With EV93, we obtain for the (010) surface of LuSeO3Cl in Pnma (10.2 Å film) a surface IP of 6.89 eV.